Computed values

Calculations on Pnnm InS(100) on R-3c LaAlO3(10-14) with r²SCAN+rVV10 yield a work of separation of 0.591 J m-2, a shortest interatomic distance across the interface of 2.12 Å and an interfacial dipole shift of 1.42 eV. With r²SCAN+rVV10, we obtain for In(110) [I4/mmm] deposited on InSe(0001) [P63/mmc] (remark: this method failed a lab check: work of separation) a work of separation of 0.321 J m-2. Calculations on AgBr(100) [Fm-3m] deposited on NaBr(100) [Fm-3m] with r²SCAN+rVV10 yield a work of separation of 0.603 J m-2, a shortest interatomic distance across the interface of 2.87 Å and an interfacial dipole shift of 0.882 eV. With r²SCAN+rVV10, we obtain for CaMg2As2(0001) [P-3m1] deposited on Bi2Se3(0001) [R-3m] a work of separation of 0.621 J m-2, a shortest interatomic distance across the interface of 2.73 Å and an interfacial dipole shift of -1.06 eV. Calculations on La2O3(01-11) [P-3m1] deposited on LaN(100) [Fm-3m] with r²SCAN+rVV10 yield a work of separation of 0.945 J m-2, a shortest interatomic distance across the interface of 2.42 Å and an interfacial dipole shift of -0.151 eV. Calculations on RuAl2(001) [Fddd] deposited on PbS(110) [Fm-3m] with r²SCAN+rVV10 yield a work of separation of 1.41 J m-2 and a shortest interatomic distance across the interface of 2.37 Å. Calculations on In(001) [I4/mmm] deposited on BaS3(001) [P-421m] with r²SCAN+rVV10 (remark: this method failed a lab check: work of separation) yield a work of separation of 0.84 J m-2. Calculations on Sb2Te3(0001) [R-3m] deposited on Bi2Se3O10(11-1) [C2/c] with r²SCAN+rVV10 yield a work of separation of 0.21 J m-2, a shortest interatomic distance across the interface of 2.94 Å and an interfacial dipole shift of -0.17 eV. Calculations on HfSiS(001) [P4/nmm] deposited on BaSrTi2O6(110) [I4mm] [perovskite (100)] with r²SCAN+rVV10 (remark: this method failed a lab check: work of separation) yield a work of separation of 0.441 J m-2. With r²SCAN+rVV10, we obtain for WC(11-20) [P-6m2] deposited on MgNb2O6(100) [Pbcn] (remark: this method failed a lab check: work of separation) a work of separation of 1.89 J m-2. With r²SCAN+rVV10, we obtain for YPt2(111) [Fd-3m] deposited on Mo2C(010) [Pbcn] a work of separation of 3.84 J m-2, a shortest interatomic distance across the interface of 2.06 Å and a contact potential V_c of -0.447 eV. With r²SCAN+rVV10, we obtain for RuB2(110) [Pmmn] deposited on SrSnO3(001) [Pnma] (remark: this method failed a lab check: work of separation) a work of separation of 2.84 J m-2. Calculations on Y2C(10-14) [R-3m] deposited on MgGeP2(101) [I-42d] with r²SCAN+rVV10 (remark: this method failed a lab check: work of separation) yield a work of separation of 2.18 J m-2. With r²SCAN+rVV10, we obtain for SrY2O4(001) [Pnma] deposited on BeS(110) [F-43m] a work of separation of 1.33 J m-2, a shortest interatomic distance across the interface of 1.53 Å and an interfacial dipole shift of -0.98 eV. Calculations on CoPt(001) [P4/mmm] deposited on Hf3Te2(001) [I4/mmm] with r²SCAN+rVV10 yield a work of separation of 1.54 J m-2, a shortest interatomic distance across the interface of 2.55 Å and a contact potential V_c of 0.392 eV. With r²SCAN+rVV10, we obtain for P-4m2 HgCdTe2(112) [zincblende (110)] on F-43m BeSe(110) a work of separation of 0.17 J m-2, a shortest interatomic distance across the interface of 2.59 Å and an interfacial dipole shift of -0.36 eV.